Simulation summary

Within r2SCAN, Cs2HgNiCl6 [#139] is found to have a magnetic moment of 0.00 μB/formula unit.
Within r2SCAN, Ti3Sn [#63] is found to have a magnetic moment of 0.00 μB/formula unit.
L12 Mn3Ge was studied in LDA (remark: other calculations of this phase find no net moment), where its magnetic moment equals 6.91 μB/formula unit.
Within r2SCAN, Sc4GaGeO [#63] is found to have a magnetic moment of 0.94 μB/formula unit.
GaPSO7 [#146] was studied in r2SCAN0, where its magnetic moment equals 0.00 μB/formula unit.
Within r2SCAN, NaLi2 [#194] is found to have a magnetic moment of 0.00 μB/formula unit.
NaBa2SrTi2Ta2O12 [#115] was studied in r2SCAN, where its magnetic moment equals 0.00 μB/formula unit.
CaAlO(BO3) [Ccc2] was studied in r2SCAN+rVV10, where its magnetic moment equals 0.00 μB/formula unit.
Ti2Te3S [#12] was studied in r2SCAN+rVV10, where its magnetic moment equals 0.00 μB/formula unit.
TiTaO4 [#31] was studied in LAK, where its magnetic moment equals 0.39 μB/formula unit.
Within r2SCAN, ScNi [Pnma] is found to have a magnetic moment of 0.00 μB/formula unit.
Li2MnV3O8 [#186] was studied in PBEsol (remark: another spin order may be lower), where its magnetic moment equals 8.00 μB/formula unit.
Within GAM, CsMnBr3 [Pm-3m] is found to have a magnetic moment of 0.00 μB/formula unit.
G-phase Nb6Co16Ge7 was studied in PBE (remark: other calculations of this phase find no net moment), where its magnetic moment equals 0.73 μB/formula unit.
Within r2SCAN, Zr4CoP [P4/mcc] is found to have a magnetic moment of 0.00 μB/formula unit.
(SF3)(BF4) (trifluorosulfonium tetrafluoroborate) [#198] was studied in HSE06+D3, where its magnetic moment equals 0.00 μB/formula unit.
Within PBEsol, V3Si (trivanadium silicide) [#86] is found to have a magnetic moment of 0.00 μB/formula unit.
Within rev-vdW-DF2, Zr8Mo15O60(SeO4) [#8] is found to have a magnetic moment of 0.00 μB/formula unit.
Within r2SCAN, Cs2KCr3Te6 [#12] (remark: another spin order may be lower) is found to have a magnetic moment of 9.0 μB/formula unit.
Within r2SCAN, Hg3V2O8 [R-3m] is found to have a magnetic moment of 0.00 μB/formula unit.
Within r2SCAN+rVV10, RuPtP6 [#201] is found to have a magnetic moment of 0.00 μB/formula unit.
Tl2VCS [#187] was studied in PBE (remark: another spin order may be lower), where its magnetic moment equals 0.88 μB/formula unit.
Within PBE, BaSrIrAg [#59] is found to have a magnetic moment of 0.00 μB/formula unit.
Within r2SCAN, Mn24Fe5 [#42] (remark: the magnetic order is undecided) is found to have a magnetic moment of 0.00 μB/formula unit.